Calculated properties

r²SCAN predicts that CsBeP (Cmcm) has a density of 2.46 g/cm³, an energy above competing phases of 194 meV/atom and a cohesive energy of 3.03 eV/atom. PBEsol predicts that TaWTi2 (Fm-3m) has a density of 11.86 g/cm³, a mean distance to the nearest neighbour of 2.757 Å, a lattice constant a of 6.366 Å and a mean distance from the Ti site to its 8 nearest neighbours of 2.757 Å. PBE predicts that HfZr (P-6m2) (1 + 1 superlattice) has a density of 9.769 g/cm³, a mean distance to the nearest neighbour of 3.163 Å, a lattice constant a of 3.215 Å, a lattice constant c of 5.121 Å, a mean distance from Hf to its 12 nearest neighbours of 3.189 Å and a mean distance from Zr to its 12 nearest neighbours of 3.189 Å. r²SCAN gives rhombohedral NiCoF$_6$ (R$\bar{3}$, No. 148) a density of 4.45 g/cm³ and a cohesive energy of 3.88 eV/atom.